BaVO2(AsO4) (space group P2_1/c) was studied in r2SCAN, where its NN V–O separation equals 1.62 Å, its NN As–O separation equals 1.66 Å and its NN Ba–O separation equals 2.63 Å.